Calculated properties

formula & space group & method & result \\
\hline
Sn₃SiO₈ & No. 154 & DFT-r2SCAN & unit cell volume 560.2 Å³; number of formula units Z 3 \\
BaGeF6 & R-3m & vdW-DF2 & unit cell volume (hexagonal axes, 24 atoms) 353.9 Å³ \\
Co₂(AsO₄)Cl & No. 11 & DFT-r2SCAN & unit cell volume 221.9 Å³; number of atoms in the cell 16; volume per atom 13.87 Å³ \\
Pb₅HfV₄O₁₅ & No. 25 & PBE+U & unit cell volume (25 atoms) 365.0 Å³; volume per atom 14.60 Å³ \\